DFT results

The (110) surface of GeSb2Te4 in Pbam (ending in Sb over 2 Te) was studied in r²SCAN+rVV10, where its surface energy equals 0.20 J/m².

Within r2SCAN, the (112) face of Mg2NiRhAs2 in Pmn21 (NSP calculation) is found to have a surface energy of 0.89 J/m².

The (110) surface of Ti4AgZn in P4/mmm (4.2 Å film) was studied in HSE06 (remark: doubtful: it includes the strain energy of another functional's geometry), where its surface energy equals 1.96 J/m².

Within r²SCAN+rVV10, the (001) face of Nb2O5 in Pmmn is found to have a surface energy of 0.80 J/m².

Within r2SCAN, the (221) surface of Ag2CdSiTe3S in Cm is found to have a surface energy of 0.29 J/m².

Within r2SCAN, the (102) face of AgMg2AlTe4 in I-42m is found to have a surface energy of 0.37 J/m².

Within r2SCAN, the (11-1) face of Li3MgAu2 in C2/m is found to have a surface energy of 0.72 J/m².

Within r²SCAN+rVV10, the (331) surface of CsK2As in Fm-3m is found to have a surface energy of 0.33 J/m².

The (11-20) face of Eu2PBr in R-3m (6.3 Å thin film) was studied in PBEsol, where its surface energy equals 0.91 J/m².

Within r2SCAN, the (11-23) surface of Ti6CN in P-31c is found to have a surface energy of 2.34 J/m².

Within r²SCAN+rVV10, the (103) surface of LaDyO2Cl2 in P4mm is found to have a surface energy of 0.76 J/m².

Within r2SCAN, the (110) face of ZnPdPt2O6 in Cmmm (terminated by half a plane of ZnPt over 2 O) is found to have a surface energy of 2.16 J/m².

Within r2SCAN, the (111) face of popovite (Cu5O2(AsO4)2) (terminated by O over O) is found to have a surface energy of 0.57 J/m².

Within r²SCAN+rVV10, the (10-14) surface of TlDyTe2 in R-3m is found to have a surface energy of 0.43 J/m².

Within SevenNet-l3i5 (machine-learned potential), the (10-10) face of HfZr2Co3 in P-3m1 (3.8 Å thin film) is found to have a surface energy of 1.61 J/m².

The (010) face of Sr3Ca5Mn8O24 in Pmc21 was studied in r²SCAN+U, where its surface energy equals 1.34 J/m².

The (210) face of IrGa in P213 was studied in r2SCAN, where its surface energy equals 1.91 J/m².

The (110) face of Np2Co2In in P4/mbm (terminated by half a plane of In over Np) was studied in r2SCAN, where its surface energy equals 1.37 J/m².

Within r²SCAN+rVV10, the (100) face of pseudowollastonite-type SrSiO3 is found to have a surface energy of 1.00 J/m².

The (311) face of ordered Na0.125Li0.875I in Fm-3m was studied in r2SCAN, where its surface energy equals 0.17 J/m².

Within r2SCAN, the (110) face of CuGeAsSe in Pmn21 is found to have a surface energy of 0.41 J/m².

The (031) face of Ga8Ge in Fmmm was studied in r2SCAN, where its surface energy equals 0.54 J/m².

The (10-11) face of AlB2-type TiB2 (terminated by B over Ti) was studied in r2SCAN, where its surface energy equals 3.24 J/m².

Within r2SCAN, the (001) face of Ta4Nb2W3 in I4/mmm is found to have a surface energy of 2.61 J/m².

Within r2SCAN, the (0001) face of Hf8C4N in R-3m is found to have a surface energy of 1.86 J/m².

The (150) surface of SmCoSi2 in Cmcm (no spin) was studied in r2SCAN, where its surface energy equals 1.58 J/m².

Within PBEsol, the (100) surface of Rb4IrO4 in I4/m (12.2 Å film) (remark: not the ground state) is found to have a surface energy of 0.44 J/m².

Within r2SCAN, the (11-2) face of Na2ZrTeO6 in P21/c is found to have a surface energy of 1.43 J/m².

Within LDA, the (100) surface of NiS2 in Pnnm (9.0 Å film) (remark: doubtful: it includes the strain energy of another functional's geometry) is found to have a surface energy of 0.89 J/m².

The (110) face of ZrTiCoPd in P4mm (4.2 Å thin film) was studied in LDA (remark: doubtful: it includes the strain energy of another functional's geometry), where its surface energy equals 2.05 J/m².

Within r2SCAN, the (001) surface of SrPtIn in P213 (14.0 Å film) is found to have a surface energy of 0.80 J/m².

The (101) face of Pd4ZnAl3 in I4/mmm was studied in r2SCAN, where its surface energy equals 1.52 J/m².